First-principles data

RbMnBrCl2 [R-3m] by HSE06 -> theoretical band-gap energy 5.11 eV
brownmillerite Sr₂In₂O₅ [Ima2, #46], missing strontium atom by r2SCAN with HSE06 band edges (remark: further charges may be stable) -> trap level Et − Ev (-/2-) 0.59 eV, trap depth Ec − Et (-/2-) 1.72 eV
C11H5AuCl2F5N [P-1] by r2SCAN+rVV10 -> average Bader volume of N 12.1 Å^3, average Bader volume of H 6.1 Å^3, average Bader volume of Au 18.8 Å^3, average Bader volume of C 9.9 Å^3, average Bader volume of Cl 27.7 Å^3, average Bader volume of F 15.4 Å^3
orthorhombic ScAlN₂(110) [wurtzite (10-10)] with a trigonal HfSe₂(0001) overlayer by r2SCAN+rVV10 -> ideal work of separation 0.530 J m-2, minimum interfacial distance 2.96 angstrom, interfacial dipole energy 0.589 eV
Mg7Sb [P-6m2], Cd substituting for Mg (site 2 of 3), 1 in 42 by rSCAN -> mean density of states in a window of roughly ±0.4 eV centred on EF 0.347 states/eV per atom
TlCoScF6 [C2/m] by r2SCAN+U -> energy above the hull (EAH) 31 meV/atom, D_calc 4.61 g/cm^3, formation energy with SOC -3.085 eV atom⁻¹
Ti₂AgNiAl₂ [P6̄m2, #187] by PBEsol -> elastic tensor component C33 181.8 GPa, elastic tensor component C44 45.22 GPa, orientationally averaged unscreened plasma frequency 4.137 eV, in-plane Drude plasma frequency 2.229 eV, ωp ∥ c 6.435 eV, mean ρ0 × λ over crystal directions 10.04 10⁻¹⁶ Ω m²
beta-Cu₃Fe₄V₆O₂₄ by r2SCAN+U -> largest sphere-integrated spin magnetic moment 3.92 Bohr magnetons